Simulation summary

orthorhombic Rb2YF5 [Pnma, No. 62] by r²SCAN shifted to the HSE06 gap → direct absorption edge (α = 1 μm⁻¹) 9.09 eV, calculated E_onset − E_g 0.19 eV, direct absorption edge (α = 10 μm⁻¹) 9.98 eV, direct absorption coefficient at 589 nm 0.00 per μm, ideal solar conversion efficiency of a 0.5 micron thick PV cell without phonon-assisted absorption 0.0 %
Na3HO [P21/m] by r²SCAN shifted to the HSE06 gap → direct absorption edge (α = 1 μm⁻¹) 3.58 eV, calculated E_onset − E_g 0.05 eV, direct absorption edge (α = 10 μm⁻¹) 4.26 eV, direct absorption coefficient at 589 nm 0.00 per μm, ideal solar conversion efficiency of a 0.5 micron thick PV cell without phonon-assisted absorption 0.9 %